Calculated properties

Within HSE06 with spin–orbit coupling, electrons in Ba2InAlO5 [P63/mmc] is found to have a Seebeck coefficient at 900 K (doping 1e+18 per cm³) of -537 μV/K, a Seebeck coefficient at 900 K (doping 1e+19 per cm³) of -340 μV/K and a Seebeck coefficient at 900 K (doping 1e+20 per cm³) of -156 μV/K.

Within r²SCAN with spin–orbit coupling, mobile electrons in C3H12NNaO8P2 [P-1, no. 2] is found to have a Seebeck coefficient at 900 K (doping 1e+18 per cm³) of -658 μV/K, a Seebeck coefficient at 900 K (doping 1e+19 per cm³) of -460 μV/K, a Seebeck coefficient at 900 K (doping 1e+20 per cm³) of -262 μV/K and a Seebeck coefficient at 900 K (doping 1e+21 per cm³) of -72 μV/K.

Electrons in Y3AlC [Pm-3m] was studied in HSE06 with spin–orbit coupling, where its Seebeck coefficient at 900 K (doping 1e+18 per cm³) equals -23 μV/K, its Seebeck coefficient at 900 K (doping 1e+19 per cm³) equals -24 μV/K, its Seebeck coefficient at 900 K (doping 1e+20 per cm³) equals -39 μV/K and its Seebeck coefficient at 900 K (doping 1e+21 per cm³) equals -72 μV/K.

Mobile electrons in stibnite Sb2S3 [Pnma, no. 62] was studied in HSE06 with spin–orbit coupling, where its Seebeck coefficient at 900 K (doping 1e+18 per cm³) equals -640 μV/K, its Seebeck coefficient at 900 K (doping 1e+19 per cm³) equals -442 μV/K, its Seebeck coefficient at 900 K (doping 1e+20 per cm³) equals -245 μV/K and its Seebeck coefficient at 900 K (doping 1e+21 per cm³) equals -69 μV/K.

Within HSE06 with spin–orbit coupling, mobile electrons in Ca3(AsO4)2 [R-3m, no. 166] is found to have a Seebeck coefficient at 900 K (doping 1e+18 per cm³) of -528 μV/K, a Seebeck coefficient at 900 K (doping 1e+19 per cm³) of -332 μV/K and a Seebeck coefficient at 900 K (doping 1e+20 per cm³) of -151 μV/K.

P-type carriers in AgGaTeS [Cc, no. 9] was studied in r²SCAN with spin–orbit coupling (remark: The undoped crystal's own electrons and holes change the coefficient by 10 μV/K or more up to 10¹⁸ per cm³ at 900 K, and the second set's often at heavier doping and lower temperature too. Those values hang on the gap, and on giving electrons and holes the same relaxation time. r2SCAN usually makes a gap too narrow. HSE06 gives these bands a gap of 1.58 eV), where its Seebeck coefficient at 900 K (doping 1e+18 per cm³) equals 656 μV/K, its Seebeck coefficient at 900 K (doping 1e+19 per cm³) equals 471 μV/K, its Seebeck coefficient at 900 K (doping 1e+20 per cm³) equals 287 μV/K and its Seebeck coefficient at 900 K (doping 1e+21 per cm³) equals 143 μV/K.

Within HSE06 with spin–orbit coupling, p-type carriers in Sr2Hf7O16 [R-3, no. 148] is found to have a Seebeck coefficient at 900 K (doping 1e+18 per cm³) of 780 μV/K, a Seebeck coefficient at 900 K (doping 1e+19 per cm³) of 582 μV/K, a Seebeck coefficient at 900 K (doping 1e+20 per cm³) of 384 μV/K and a Seebeck coefficient at 900 K (doping 1e+21 per cm³) of 192 μV/K.

Holes in Sb2Se2S [R3m] was studied in HSE06 with spin–orbit coupling, where its Seebeck coefficient at 900 K (doping 1e+18 per cm³) equals 101 μV/K, its Seebeck coefficient at 900 K (doping 1e+19 per cm³) equals 450 μV/K, its Seebeck coefficient at 900 K (doping 1e+20 per cm³) equals 304 μV/K and its Seebeck coefficient at 900 K (doping 1e+21 per cm³) equals 131 μV/K.